Computed values

r2SCAN+rVV10 run on La6BiTe5 (C2/m) finished: shear modulus = 26.8 GPa, Young's modulus = 69.8 GPa, Poisson ratio = 0.30, density = 6.81 g/cm³, hydrostatic bulk modulus = 59.4 GPa, universal anisotropy index = 4.5